Simulation summary

## Si₂SeS₃ (Cm), p-type conduction
r²SCAN + SOC results
peak relaxation-time-normalized power factor at room temperature: 12 ×10¹⁰ W/(m K² s)
peak relaxation-time-normalized power factor at 600 K: 23 ×10¹⁰ W/(m K² s)
peak relaxation-time-normalized power factor at 900 K: 30 ×10¹⁰ W/(m K² s)

## TmBi₂O₄I (P4/mmm), at 600 kelvin
r2SCAN results
lattice component of thermal conductivity (κl): 2.5 W m-1 K-1
isotopically pure lattice thermal conductivity: 2.5 W m-1 K-1
lattice thermal conductivity at a crystallite size of 100 nm: 2.2 W m-1 K-1
phonon thermal diffusivity Dph: 1.2 mm²/s
isochoric heat capacity per unit volume: 2.19 MJ/(m³ K)
heat-capacity-weighted anharmonic linewidth (% of frequency): 7.9

## Li₃FeN₂ (lithium iron nitride) (Ibam), at 600 kelvin
r2SCAN results
median speed of the phonons responsible for heat conduction along the hardest heat-flow direction: 4.0 km/s
median relaxation time of heat-carrying phonons along the lowest-κ direction: 2.9 ps

## PtCrSbO6 (P42nm)
r²SCAN+U results
density of states effective mass for electrons: 2.8 m_0
effective density of states in the conduction band at room temperature: 1.2e+20 cm^-3
CB1–CB2 separation within the CBM spin channel: 0.00 eV
hole mass: 7.5 m_0
m*_DOS,h: 13 m_0
effective valence band density of states (300 K): 1.2e+21 cm^-3

## Ba3P6O6N8 (P-3)
r2SCAN results
calculated smallest valence-to-conduction band separation at the same k-point: 5.24 eV

## Li3CoGa3O8 (R-3m)
r²SCAN+U results
calculated energy band gap: 2.0 eV

## lithium strontium scandium chloride LiSrScCl₆ (P3̄1c)
r²SCAN+rVV10 results
Sr NQCC (absolute value): 5.90 MHz
highest ν_NQR(Sr): 0.984 MHz
principal EFG component Vzz at the Sc site: -0.007 ×10²¹ V/m²
Sc quadrupolar asymmetry parameter ηQ: 0.00
Sc NQCC (absolute value): 0.038 MHz
highest ν_NQR(Sc): 0.008 MHz

## SrGa₂O₄ (strontium gallate) (P2₁/c), V_Ga, Wyckoff site 4e at 0.3, 0.59, 0.89, growth conditions giving the lowest defect formation energy
r²SCAN with HSE06 band edges results
formation energy in the +3 charge state with the Fermi level at the valence band maximum: 0.32 eV
formation energy in the +2 charge state with the Fermi level at the valence band maximum: 1.76 eV
formation energy in the +1 charge state with the Fermi level at the valence band maximum: 3.30 eV
formation energy in the 0 charge state with the Fermi level at the valence band maximum: 5.23 eV
formation energy in the -1 charge state with the Fermi level at the valence band maximum: 7.20 eV
formation energy in the -2 charge state with the Fermi level at the valence band maximum: 10.04 eV

## CsRbK2V2O7 (C2/m)
r2SCAN results
Rb NQCC (absolute value): 21.4 MHz
highest ν_NQR(Rb): 10.9 MHz
principal EFG component Vzz at the K site: 0.97 ×10²¹ V/m²
K quadrupolar asymmetry parameter ηQ: 0.64
K NQCC (absolute value): 1.41 MHz
highest ν_NQR(K): 0.754 MHz

## PdAg (Pmmn)
r2SCAN results
absorption cross section per particle volume (C_abs/V) for a small sphere immersed in water, 400 to 700 nm: 20 μm²/μm³
absorption cross section per particle volume (C_abs/V) for a small sphere immersed in water, 700 to 1350 nm: 5.8 μm²/μm³

## Mg-Y-Au-Al compound Mg₃Y₃Au₂Al (P31m), Ca_Mg, sublattice concentration 1/9
r2SCAN results
remark: doubtful: the k-mesh, or the interpolation on it, may be too coarse
lattice constant a: 7.855 Å
cell parameter along the c axis: 3.966 Å

## crystalline Ti₃Au on a ZrO₂ substrate, with 4.5 interfacial O atoms per nm²
r²SCAN with HSE06 band edges results
remark: a learned potential made the glass; doubtful
p-type barrier height: 4.189 eV